First-principles data

Task: estimate the PET-OMat-S (machine-learned potential) result for cubic CaGeSe2 (space group Fd-3m).
Answer: unit-cell volume (64 atoms) 1601 Å³ and volume per atom 25.02 Å³

Task: estimate the GGA-PBEsol result for tetragonal Mg3Sn3Zn2O8 (magnesium tin zinc oxide) (space group P4mm).
Answer: unit-cell volume (Z = 1) 200.2 Å³

Task: estimate the GGA-PBEsol result for tetragonal MgCuNi2C (magnesium copper nickel carbide) (space group P4/mmm).
Answer: unit-cell volume 55.29 Å³ and number of atoms in the cell 5

Task: estimate the r2SCAN+rVV10 result for orthorhombic SrZrTe3 (strontium zirconium telluride) (space group Pnma).
Answer: unit-cell volume 638.2 Å³ and number of atoms in the cell 20

Q: What does PBE+D3(BJ) give for trigonal MgZnSe2 (magnesium zinc selenide) (space group P3m1)?
A: The unit-cell volume is 193.7 Å³, the number of formula units Z is 2 and the volume per atom is 24.21 Å³.

Q: What does GGA-PBEsol give for monoclinic Au3SiF7 (space group Cm)?
A: The unit-cell volume is 397.6 Å³ and the number of formula units Z is 2.

Task: estimate the r²SCAN result for Ti (space group Fm-3m).
Answer: unit-cell volume 69.45 Å³, number of atoms in the cell 4 and volume per atom 17.36 Å³

Q: What does r2SCAN+U give for trigonal Cr7O12 (chromium oxide) (space group P312)?
A: The unit-cell volume is 181.3 Å³, the number of atoms in the cell is 19 and the volume per atom is 9.540 Å³.

Q: What does PET-OMat-S+D3(BJ) (machine-learned potential) give for orthorhombic KTlCdZrS4 (space group I222)?
A: The unit-cell volume (Z = 2) is 396.6 Å³.

Q: What does SCAN give for cubic AgMnF3 (silver manganese fluoride) (space group Pm-3m)?
A: The unit-cell volume (5 atoms) is 67.60 Å³.

Q: What does r²SCAN give for tetragonal Mg-Ni-Pt compound Mg2NiPt9 (space group P4/mmm)?
A: The unit-cell volume is 178.3 Å³ and the number of atoms in the cell is 12.

Q: What does HISS give for monoclinic Ba-Cu-Ga compound BaCu2Ga (space group C2/m)?
A: The unit-cell volume is 184.4 Å³ and the number of atoms in the cell is 8.

Q: What does PET-MAD-S 1.6 (machine-learned potential) give for monoclinic In3Ga2P3Sb2 (space group Cm)?
A: The unit-cell volume is 538.9 Å³ and the number of atoms in the cell is 20.

Task: estimate the r²SCAN result for hexagonal Ba3SnO3Te (space group P63mc).
Answer: unit-cell volume 440.2 Å³, number of formula units Z 2 and volume per atom 27.51 Å³

Task: estimate the PBE+D3(BJ) result for monoclinic HfSe2 (hafnium selenide) (space group C2/m).
Answer: unit-cell volume (6 atoms) 145.1 Å³

Task: estimate the r2SCAN+D3(BJ) result for trigonal ScBi3Sb2Te9 (space group P3m1).
Answer: unit-cell volume (15 atoms) 500.8 Å³

Task: estimate the EAM (force field) result for tetragonal Pd-Al compound Pd3Al (space group I4/mmm) (remark: doubtful: it relaxed to a cell whose proportions differ from the given one's by over 8%).
Answer: unit-cell volume (Z = 2) 121.3 Å³ and volume per atom 15.16 Å³

Task: estimate the PBE0 result for NaCl-type BaTe.
Answer: unit-cell volume 349.8 Å³ and number of atoms in the cell 8

Q: What does EAM (force field) give for orthorhombic Pd-Au compound Pd2Au (space group Cmcm)?
A: The unit-cell volume (Z = 4) is 185.5 Å³.

Q: What does rev-vdW-DF2 give for 1:2 ordered perovskite Ba3MgTa2O9?
A: The unit-cell volume (15 atoms) is 206.1 Å³.

Q: What does LDA give for SrPd2Ga3 (space group P6/mmm)?
A: The unit-cell volume is 106.2 Å³ and the number of atoms in the cell is 6.

Task: estimate the rev-vdW-DF2 result for hexagonal B2NAs (space group P-6m2).
Answer: unit-cell volume (4 atoms) 54.24 Å³

Q: What does r²SCAN give for tetragonal Ti-Nb-Mo compound TiNb2Mo3 (space group P4/mmm)?
A: The unit-cell volume (Z = 1) is 98.16 Å³.

Q: What does PET-OMAD-S (machine-learned potential) give for Cd2STe (space group P3m1)?
A: The unit-cell volume is 117.0 Å³, the number of formula units Z is 1 and the volume per atom is 29.26 Å³.